First-principles data

According to HSE, the cerium hafnium vanadium oxide CeHfV₂O₆ in P1 has a computed lowest direct bandgap of 2.12 eV.